Calculated properties

AgBi2PtO6 (R3)
functional: r²SCAN
silver 4d occupation number per atom: 9.8
centre of gravity of the occupied Ag 4d states with respect to the Fermi energy: -2.53 eV
bismuth 6s occupation number per atom: 1.7
centre of gravity of the occupied Bi 6s states with respect to the Fermi energy: -9.24 eV
bismuth 6p occupation number per atom: 1.3
centre of gravity of the occupied Bi 6p states with respect to the Fermi energy: -4.75 eV

C8H10Br2Cl4N6O2Pd (P-1)
functional: r2SCAN+rVV10
nitrogen 2p occupation number per atom: 3.4
occupied N 2p band center relative to the valence band maximum: -6.13 eV
hydrogen 1s occupation number per atom: 0.5
occupied H 1s band center relative to the valence band maximum: -7.65 eV
bromine 4p occupation number per atom: 4.9
occupied Br 4p band center relative to the valence band maximum: -2.74 eV